{"formula": "AlB2N2P", "sg": "Amm2", "xc": "r²SCAN+rVV10", "volume of the unit cell [Å³]": 309.2, "number of atoms in the cell": 24}
{"formula": "Ni3Mn2Nb(PO4)6", "sg": "P1", "xc": "r²SCAN+U", "volume of the unit cell (Z = 1) [Å³]": 433.8}
{"formula": "C2H5N2Cl", "sg": "Cmc21", "xc": "r²SCAN+rVV10", "volume of the unit cell (40 atoms) [Å³]": 417.2}
{"formula": "NaHoSiO4", "sg": "Pnma", "xc": "r²SCAN", "volume of the unit cell [Å³]": 362.3, "number of atoms in the cell": 28}
{"formula": "LaNiSb", "sg": "P63/mmc", "xc": "r²SCAN+rVV10", "volume of the unit cell (Z = 2) [Å³]": 141.1}
{"formula": "ruthenium monoboride (RuB)", "sg": "Immm", "xc": "SG4", "volume of the unit cell [Å³]": 80.73, "number of atoms in the cell": 8, "volume per atom [Å³]": 10.09}
{"formula": "NiTi2", "sg": "Fm-3m", "xc": "r²SCAN", "volume of the unit cell [Å³]": 197.2, "number of atoms in the cell": 12, "volume per atom [Å³]": 16.43}
{"formula": "ZrSi7C8", "sg": "P3m1", "xc": "PET-MAD-S 1.6 (machine-learned potential)", "volume of the unit cell [Å³]": 176.9, "number of formula units Z": 1}
{"formula": "CdIn4Sb4Se", "sg": "R3m", "xc": "SevenNet-l3i5 (machine-learned potential)", "volume of the unit cell (hexagonal axes, 30 atoms) [Å³]": 1064, "volume per atom [Å³]": 35.47}
{"formula": "W3V", "sg": "Cmmm", "xc": "HISS", "volume of the unit cell [Å³]": 120.5, "number of atoms in the cell": 8}
{"formula": "Sr2OsO5", "sg": "C2/c", "xc": "r²SCAN", "volume of the unit cell (Z = 4) [Å³]": 440.3}
{"formula": "Cu2NiAlTe4", "sg": "I-42m", "xc": "BEEF-vdW", "volume of the unit cell (Z = 2) [Å³]": 431.4, "volume per atom [Å³]": 26.96}
{"formula": "Ba3Hg3Sb4", "sg": "I-43d", "xc": "r²SCAN", "volume of the unit cell [Å³]": 1301, "number of atoms in the cell": 40}
{"formula": "Li2CdSi", "sg": "Pmma", "xc": "r²SCAN", "volume of the unit cell [Å³]": 128.2, "number of formula units Z": 2}
{"formula": "TiW", "sg": "R-3m", "xc": "PET-OMat-S (machine-learned potential)", "volume of the unit cell (hexagonal axes, 6 atoms) [Å³]": 99.66}
{"formula": "In3Ga2P2Sb3", "sg": "C2", "xc": "r²SCAN", "volume of the unit cell [Å³]": 571.4, "number of formula units Z": 2}
{"formula": "TiV2O4", "sg": "Imma", "xc": "r²SCAN+U", "volume of the unit cell [Å³]": 310.5, "number of atoms in the cell": 28}
{"formula": "Gd2C", "sg": "R-3m", "xc": "r²SCAN+rVV10", "volume of the unit cell (hexagonal axes, 9 atoms) [Å³]": 208.5}
{"formula": "ZrTa2C3", "sg": "P-3m1", "xc": "PET-OMAD-S (machine-learned potential)", "volume of the unit cell [Å³]": 68.65, "number of formula units Z": 1}
{"formula": "Hf3Rh2Pd", "sg": "P4/mmm", "xc": "r²SCAN", "volume of the unit cell (Z = 1) [Å³]": 105.2, "volume per atom [Å³]": 17.53}
{"formula": "TlIn4Br5", "sg": "Immm", "xc": "r²SCAN+rVV10", "volume of the unit cell [Å³]": 706.2, "number of formula units Z": 2}
{"formula": "Ni3Sn", "sg": "Fm-3m", "xc": "OFR2", "volume of the unit cell [Å³]": 200.1, "number of atoms in the cell": 16, "volume per atom [Å³]": 12.50}
{"formula": "HfMo2O", "sg": "Cmmm", "xc": "HSE", "volume of the unit cell [Å³]": 114.9, "number of atoms in the cell": 8}
{"formula": "Sr2ZrTiN4", "sg": "P4mm", "xc": "vdW-DF-cx", "volume of the unit cell (8 atoms) [Å³]": 123.8}
{"formula": "SrPdIn4", "sg": "Cmcm", "xc": "r²SCAN", "volume of the unit cell [Å³]": 592.6, "number of atoms in the cell": 24}
{"formula": "BaSr2MgAg2", "sg": "I4mm", "xc": "SG4", "volume of the unit cell (Z = 4) [Å³]": 770.6}
{"formula": "LiLa2TaO6", "sg": "P21/c", "xc": "r²SCAN", "volume of the unit cell [Å³]": 258.6, "number of formula units Z": 2}
{"formula": "HoSe", "sg": "I4/mmm", "xc": "r²SCAN", "volume of the unit cell [Å³]": 96.75, "number of formula units Z": 2}
{"formula": "Hf3WCN3", "sg": "Amm2", "xc": "MACE-MPA-0 (machine-learned potential)", "volume of the unit cell (Z = 2) [Å³]": 182.8}
{"formula": "Li2CdSiSe2Te2", "sg": "Fmm2", "xc": "r²SCAN50", "volume of the unit cell [Å³]": 844.5, "number of formula units Z": 4}
{"formula": "Sr3Cr2O5", "sg": "Immm", "xc": "r²SCAN", "volume of the unit cell [Å³]": 285.6, "number of formula units Z": 2, "volume per atom [Å³]": 14.28}
{"formula": "cobalt antimony sulfide (CoSbS)", "sg": "Pca21", "xc": "GGA-PBEsol", "volume of the unit cell [Å³]": 192.1, "number of formula units Z": 4, "volume per atom [Å³]": 16.01}